## YCu8Ag3 (space group R3m)
r2SCAN results
electric field gradient (EFG) V_zz at yttrium nuclei: -0.93 ×10²¹ V/m²
Y quadrupolar asymmetry parameter η_Q: 0.00

## K2Sn(SO4)2 (space group R-3m)
r2SCAN results
electric field gradient (EFG) V_zz at sulfur nuclei: -0.97 ×10²¹ V/m²
S quadrupolar asymmetry parameter η_Q: 0.00
magnitude of the S quadrupole coupling constant: 1.62 MHz
frequency of the uppermost S NQR line: 0.811 MHz

## Ca2TeS (space group P6_3/mmc)
r2SCAN+rVV10 results
electric field gradient (EFG) V_zz at sulfur nuclei: -1.44 ×10²¹ V/m²
S quadrupolar asymmetry parameter η_Q: 0.00
magnitude of the S quadrupole coupling constant: 2.42 MHz
frequency of the uppermost S NQR line: 1.21 MHz

## Y5Zn4In (space group P4/mmm)
r2SCAN results
electric field gradient (EFG) V_zz at indium nuclei: -7.66 ×10²¹ V/m²
In quadrupolar asymmetry parameter η_Q: 0.00
magnitude of the In quadrupole coupling constant: 143 MHz
frequency of the uppermost In NQR line: 23.8 MHz

## Li6SeO6 (space group R-3)
r2SCAN results
electric field gradient (EFG) V_zz at oxygen nuclei: 15.0 ×10²¹ V/m²
O quadrupolar asymmetry parameter η_Q: 0.07
magnitude of the O quadrupole coupling constant: 9.30 MHz
frequency of the uppermost O NQR line: 2.79 MHz

## CaIrGaAl3 (space group Pmma)
r2SCAN results
electric field gradient (EFG) V_zz at calcium nuclei: -2.72 ×10²¹ V/m²
Ca quadrupolar asymmetry parameter η_Q: 0.82
magnitude of the Ca quadrupole coupling constant: 2.68 MHz
frequency of the uppermost Ca NQR line: 0.534 MHz
electric field gradient (EFG) V_zz at gallium nuclei: 1.73 ×10²¹ V/m²
Ga quadrupolar asymmetry parameter η_Q: 0.53

## BiTaW2O10 (space group Amm2)
r2SCAN results
electric field gradient (EFG) V_zz at bismuth nuclei: -68.8 ×10²¹ V/m²
Bi quadrupolar asymmetry parameter η_Q: 0.91
magnitude of the Bi quadrupole coupling constant: 702 MHz
frequency of the uppermost Bi NQR line: 109 MHz
electric field gradient (EFG) V_zz at tantalum nuclei: -29.5 ×10²¹ V/m²
Ta quadrupolar asymmetry parameter η_Q: 0.58

## WC-type NbN (space group P-6m2)
r2SCAN results
electric field gradient (EFG) V_zz at niobium nuclei: 0.33 ×10²¹ V/m²
Nb quadrupolar asymmetry parameter η_Q: 0.00
magnitude of the Nb quadrupole coupling constant: 2.54 MHz
frequency of the uppermost Nb NQR line: 0.423 MHz
electric field gradient (EFG) V_zz at nitrogen nuclei: -0.22 ×10²¹ V/m²
N quadrupolar asymmetry parameter η_Q: 0.00

## Ca2Mg3Zn4 (space group Cmce)
r2SCAN results
electric field gradient (EFG) V_zz at calcium nuclei: 1.51 ×10²¹ V/m²
Ca quadrupolar asymmetry parameter η_Q: 0.07
magnitude of the Ca quadrupole coupling constant: 1.49 MHz
frequency of the uppermost Ca NQR line: 0.318 MHz

## Pt3Bi2Se2 (space group I2_13)
r2SCAN results
electric field gradient (EFG) V_zz at bismuth nuclei: 31.6 ×10²¹ V/m²
Bi quadrupolar asymmetry parameter η_Q: 0.00
magnitude of the Bi quadrupole coupling constant: 322 MHz
frequency of the uppermost Bi NQR line: 53.7 MHz
electric field gradient (EFG) V_zz at selenium nuclei: -4.25 ×10²¹ V/m²
Se quadrupolar asymmetry parameter η_Q: 0.00

## Ba2CdB6O12 (space group R-3)
r2SCAN results
electric field gradient (EFG) V_zz at barium nuclei: 9.22 ×10²¹ V/m²
Ba quadrupolar asymmetry parameter η_Q: 0.00
magnitude of the Ba quadrupole coupling constant: 52.6 MHz
frequency of the uppermost Ba NQR line: 26.3 MHz
electric field gradient (EFG) V_zz at cadmium nuclei: -4.87 ×10²¹ V/m²
Cd quadrupolar asymmetry parameter η_Q: 0.00

## SrSiO3 (space group Pna2_1)
r2SCAN results
electric field gradient (EFG) V_zz at strontium nuclei: -4.03 ×10²¹ V/m²
Sr quadrupolar asymmetry parameter η_Q: 0.50
magnitude of the Sr quadrupole coupling constant: 29.7 MHz
frequency of the uppermost Sr NQR line: 4.86 MHz
electric field gradient (EFG) V_zz at silicon nuclei: 3.44 ×10²¹ V/m²
Si quadrupolar asymmetry parameter η_Q: 0.65

## YCoNiGa2 (space group I-4m2)
r2SCAN results
electric field gradient (EFG) V_zz at yttrium nuclei: -3.81 ×10²¹ V/m²
Y quadrupolar asymmetry parameter η_Q: 0.04
electric field gradient (EFG) V_zz at cobalt nuclei: -0.39 ×10²¹ V/m²
Co quadrupolar asymmetry parameter η_Q: 0.07
magnitude of the Co quadrupole coupling constant: 3.92 MHz
frequency of the uppermost Co NQR line: 0.839 MHz

## TiRh2Pt (space group P4/mmm)
r2SCAN results
electric field gradient (EFG) V_zz at titanium nuclei: 0.05 ×10²¹ V/m²
Ti quadrupolar asymmetry parameter η_Q: 0.00
magnitude of the Ti quadrupole coupling constant: 0.285 MHz
frequency of the uppermost Ti NQR line: 0.061 MHz
electric field gradient (EFG) V_zz at rhodium nuclei: -3.27 ×10²¹ V/m²

## Sr2YCu2FeO7 (space group Ima2)
r2SCAN+U results
electric field gradient (EFG) V_zz at copper nuclei: -10.2 ×10²¹ V/m²
Cu quadrupolar asymmetry parameter η_Q: 0.04
magnitude of the Cu quadrupole coupling constant: 54.0 MHz
frequency of the uppermost Cu NQR line: 27.0 MHz
electric field gradient (EFG) V_zz at iron nuclei: -9.84 ×10²¹ V/m²
Fe quadrupolar asymmetry parameter η_Q: 0.28

## MgAt2O6 (space group P2_1)
r2SCAN results
electric field gradient (EFG) V_zz at magnesium nuclei: -0.85 ×10²¹ V/m²
Mg quadrupolar asymmetry parameter η_Q: 0.78
magnitude of the Mg quadrupole coupling constant: 4.09 MHz
frequency of the uppermost Mg NQR line: 1.12 MHz

## Ru5CuGa6 (space group Immm)
r2SCAN results
electric field gradient (EFG) V_zz at copper nuclei: -1.46 ×10²¹ V/m²
Cu quadrupolar asymmetry parameter η_Q: 0.53
magnitude of the Cu quadrupole coupling constant: 7.78 MHz
frequency of the uppermost Cu NQR line: 4.07 MHz

## Sr3La2CoFe4O15 (space group R-3m)
r2SCAN+U results
electric field gradient (EFG) V_zz at lanthanum nuclei: -2.39 ×10²¹ V/m²
La quadrupolar asymmetry parameter η_Q: 0.00
magnitude of the La quadrupole coupling constant: 11.9 MHz
frequency of the uppermost La NQR line: 2.55 MHz
electric field gradient (EFG) V_zz at cobalt nuclei: 11.2 ×10²¹ V/m²
Co quadrupolar asymmetry parameter η_Q: 0.00

## Mg3Pd12Te (space group P4/mmm)
r2SCAN results
electric field gradient (EFG) V_zz at tellurium nuclei: 8.31 ×10²¹ V/m²
Te quadrupolar asymmetry parameter η_Q: 0.00

## La4AuTe2Se (space group P2/m)
r2SCAN+rVV10 results
electric field gradient (EFG) V_zz at selenium nuclei: 1.20 ×10²¹ V/m²
Se quadrupolar asymmetry parameter η_Q: 0.68

## Cs2Sc2NpTe6 (space group C2/m)
r2SCAN+rVV10 results
electric field gradient (EFG) V_zz at cesium nuclei: -9.68 ×10²¹ V/m²
Cs quadrupolar asymmetry parameter η_Q: 0.08
magnitude of the Cs quadrupole coupling constant: 0.803 MHz
frequency of the uppermost Cs NQR line: 0.172 MHz
electric field gradient (EFG) V_zz at scandium nuclei: -0.34 ×10²¹ V/m²
Sc quadrupolar asymmetry parameter η_Q: 0.03

## Mg6Ni7Al16 (space group Fm-3m)
r2SCAN results
electric field gradient (EFG) V_zz at magnesium nuclei: 1.19 ×10²¹ V/m²
Mg quadrupolar asymmetry parameter η_Q: 0.00
magnitude of the Mg quadrupole coupling constant: 5.74 MHz
frequency of the uppermost Mg NQR line: 1.72 MHz

## TaNi4Ga (space group C2/m)
r2SCAN results
electric field gradient (EFG) V_zz at tantalum nuclei: -10.2 ×10²¹ V/m²
Ta quadrupolar asymmetry parameter η_Q: 0.29
magnitude of the Ta quadrupole coupling constant: 783 MHz
frequency of the uppermost Ta NQR line: 166 MHz
electric field gradient (EFG) V_zz at gallium nuclei: -3.05 ×10²¹ V/m²
Ga quadrupolar asymmetry parameter η_Q: 0.18

## Sr5LaIn6 (space group Cmmm)
r2SCAN results
electric field gradient (EFG) V_zz at lanthanum nuclei: -1.62 ×10²¹ V/m²
La quadrupolar asymmetry parameter η_Q: 0.69
magnitude of the La quadrupole coupling constant: 8.06 MHz
frequency of the uppermost La NQR line: 1.64 MHz

## CsZr2(AsO4)3 (space group R-3c)
r2SCAN results
electric field gradient (EFG) V_zz at cesium nuclei: -11.3 ×10²¹ V/m²
Cs quadrupolar asymmetry parameter η_Q: 0.00
magnitude of the Cs quadrupole coupling constant: 0.937 MHz
frequency of the uppermost Cs NQR line: 0.201 MHz
electric field gradient (EFG) V_zz at zirconium nuclei: -2.67 ×10²¹ V/m²
Zr quadrupolar asymmetry parameter η_Q: 0.00

## K2TlLaO4 (space group P2/m)
r2SCAN results
electric field gradient (EFG) V_zz at thallium nuclei: 9.03 ×10²¹ V/m²
Tl quadrupolar asymmetry parameter η_Q: 0.58
electric field gradient (EFG) V_zz at lanthanum nuclei: 16.0 ×10²¹ V/m²
La quadrupolar asymmetry parameter η_Q: 0.16
magnitude of the La quadrupole coupling constant: 79.6 MHz
frequency of the uppermost La NQR line: 17.0 MHz

## Mg3Rh3Ga2B (space group P-62m)
r2SCAN results
electric field gradient (EFG) V_zz at magnesium nuclei: -0.44 ×10²¹ V/m²
Mg quadrupolar asymmetry parameter η_Q: 0.32
magnitude of the Mg quadrupole coupling constant: 2.13 MHz
frequency of the uppermost Mg NQR line: 0.626 MHz
electric field gradient (EFG) V_zz at rhodium nuclei: -2.84 ×10²¹ V/m²
Rh quadrupolar asymmetry parameter η_Q: 0.49

## NH4NaMnP2O7·3H2O (space group Cc)
r2SCAN+U results
electric field gradient (EFG) V_zz at sodium nuclei: -0.64 ×10²¹ V/m²
Na quadrupolar asymmetry parameter η_Q: 0.62
magnitude of the Na quadrupole coupling constant: 1.62 MHz
frequency of the uppermost Na NQR line: 0.861 MHz
electric field gradient (EFG) V_zz at manganese nuclei: -2.34 ×10²¹ V/m²
Mn quadrupolar asymmetry parameter η_Q: 0.90

## ScCu3 (space group Pm-3n)
r2SCAN results
electric field gradient (EFG) V_zz at scandium nuclei: 0.00 ×10²¹ V/m²
electric field gradient (EFG) V_zz at copper nuclei: -3.34 ×10²¹ V/m²
Cu quadrupolar asymmetry parameter η_Q: 0.00
magnitude of the Cu quadrupole coupling constant: 17.7 MHz
frequency of the uppermost Cu NQR line: 8.87 MHz

## NaCu2AsSe4 (space group I-42m)
r2SCAN results
electric field gradient (EFG) V_zz at selenium nuclei: 45.9 ×10²¹ V/m²
Se quadrupolar asymmetry parameter η_Q: 0.46

## BaAgAu4Sn2 (space group R-3m)
r2SCAN results
electric field gradient (EFG) V_zz at barium nuclei: -1.23 ×10²¹ V/m²
Ba quadrupolar asymmetry parameter η_Q: 0.00
magnitude of the Ba quadrupole coupling constant: 7.02 MHz
frequency of the uppermost Ba NQR line: 3.51 MHz
electric field gradient (EFG) V_zz at silver nuclei: 4.41 ×10²¹ V/m²
Ag quadrupolar asymmetry parameter η_Q: 0.00

## YTiFe4 (space group F-43m)
r2SCAN results
electric field gradient (EFG) V_zz at yttrium nuclei: 0.00 ×10²¹ V/m²
electric field gradient (EFG) V_zz at titanium nuclei: 0.00 ×10²¹ V/m²
electric field gradient (EFG) V_zz at iron nuclei: -7.40 ×10²¹ V/m²
Fe quadrupolar asymmetry parameter η_Q: 0.00